Computed values

| Crystal | Space group | Theory | Net magnetic moment [μB per formula unit] |
|---|---|---|---|
| L10 NiPt | - | r²SCAN | 1.29 |
| Lu2MgO4 | Pbam | HSE06 | 0.00 |